Calculated properties

Calculations on Mg$_6$Se$_5$S in No. 189 with DFT (r2SCAN) yield a conventional cell volume of 239.7 Å³ and a number of formula units Z of 1. With r2SCAN+rVV10, we obtain for BiTa2S7 in P21/m a conventional cell volume of 421.6 Å³, a number of formula units Z of 2 and a volume per atom of 21.08 Å³. Calculations on Ti$_3$Co in No. 71 with DFT (r2SCAN) yield a conventional cell volume of 118.2 Å³ and a number of atoms in the cell of 8. With DFT-PBEsol, we obtain for SnZrO$_3$ in No. 221 a conventional cell volume (Z = 1) of 70.47 Å³ and a volume per atom of 14.09 Å³.